Compound, Method, Si 2p shift of the left atom [eV], Si 2p shift of the right atom [eV]
H–Si(CH2)–NH–Si(O)–PH2 dimers at −1% strain, "Quantum ESPRESSO (PBE, equivalent core)", 0.90, 1.54
H3C–Si–CH2–Si–CH3 dimers at +2% strain, "Quantum ESPRESSO (PBE, equivalent core)", 0.46, 0.47